Computed values

Task: estimate the DFT (r2SCAN) result for LiCl [Pnma].
Answer: total magnetic moment per atom 0.00 μB per atom

Q: What does r2SCAN+rVV10 give for Ba3MgTe2S3 [P6_3/mcm]?
A: The total magnetic moment per atom is 0.00 μB per atom.